formula  space group  functional  result
hexagonal ReB2  P63/mmc  PET-OMATPES (a learned potential that was trained on r2SCAN), at its own relaxed structure and not DFT's  unit cell volume 54.66 Å³; number of formula units Z 2
Cs2Nd2(SeO3)(TeO3)I4  Pm  HSE06 hybrid DFT  unit cell volume (16 atoms) 518.2 Å³